First-principles data

Task: estimate the HSE06 result for interstitial O in HfO2 [Pca21] (remark: the host may rearrange around O_i(+2); shallow levels aren't counted).
Answer: highest stable charge 2 e

Q: What does HSE06 give for a nitrogen–vacancy defect pair (NO–VZn) in zincite (ZnO) (remark: N_O–v_Zn(+3) can rearrange into a lower defect; N_O–v_Zn can rearrange into a lower defect; shallow levels aren't counted)?
A: The highest stable charge is 3 e.